{"formula": "trigonal Bi₂Ge₂S₅", "sg": "P3̄m1, trigonal", "case": "Cd atom occupying a Bi lattice site", "xc": "a hydrogen-like model (on r²SCAN+rVV10's band mass)", "remark": "a hydrogen-like estimate", "defect's acceptor level, above the valence-band top [eV]": 0.00, "defect's deepest level, from the nearer band edge [eV]": 0.00}
{"formula": "orthorhombic CdZn₂O₃", "sg": "Cmc2₁, orthorhombic", "case": "Li atom occupying a Zn lattice site", "xc": "r²SCAN+rVV10, against HSE06's band edges", "defect's acceptor level, above the valence-band top [eV]": 0.18, "defect's deepest level, from the nearer band edge [eV]": 0.18}
{"formula": "InAlSi2Se6", "sg": "P4/mbm", "case": "interstitial H", "xc": "r²SCAN+rVV10, against HSE06's band edges", "defect's acceptor level, above the valence-band top [eV]": 0.86, "defect's deepest level, from the nearer band edge [eV]": 0.73, "formation energy of interstitial H⁺ at the valence-band top [eV]": 1.12}
{"formula": "wurtzite BeTe", "case": "Sb atom occupying a Te lattice site", "xc": "r²SCAN+rVV10, against HSE06's band edges", "defect's acceptor level, above the valence-band top [eV]": 0.27, "defect's deepest level, from the nearer band edge [eV]": 0.27, "peak energy of the acceptor's emission [eV]": 2.49, "defect's classical barrier to capture [eV]": 11.26}
{"formula": "tetragonal AgMg₂InTe₄", "sg": "I4̄2m, tetragonal", "case": "Co atom occupying an In lattice site", "xc": "r²SCAN+rVV10, against HSE06's band edges", "defect's acceptor level, above the valence-band top [eV]": 0.53, "defect's deepest level, from the nearer band edge [eV]": 0.53, "peak of the defect's emission [eV]": 1.39, "defect's classical barrier to capture [eV]": 3.68}
{"formula": "rhombohedral ZnAlPS", "sg": "R3m, rhombohedral", "case": "P antisite on the S site", "xc": "r²SCAN, against HSE06's band edges", "defect's acceptor level, above the valence-band top [eV]": 0.51, "defect's deepest level, from the nearer band edge [eV]": 0.51}
{"formula": "tetragonal SrHfO₃", "case": "Lu atom occupying a Hf lattice site", "xc": "r²SCAN, against HSE06's band edges", "defect's acceptor level, above the valence-band top [eV]": 1.19, "defect's deepest level, from the nearer band edge [eV]": 1.19}
{"formula": "trigonal Bi₂MgCdZnBr₁₂", "sg": "P312, trigonal", "case": "Pb atom occupying a Bi lattice site", "xc": "r²SCAN+rVV10, against HSE06's band edges", "defect's acceptor level, above the valence-band top [eV]": 1.27, "defect's deepest level, from the nearer band edge [eV]": 1.27, "peak energy of the acceptor's emission [eV]": 1.88, "defect's classical barrier to capture [eV]": 1.56}